r2SCAN+rVV10 gives InSiSe3 (R-3) a unit cell volume (hexagonal axes) of 748.8 Å³ and a number of atoms in the cell of 30.

r2SCAN meta-GGA gives AgNpO4 (#14) a cell volume (24 atoms) of 331.7 Å³ and a volume per atom of 13.82 Å³.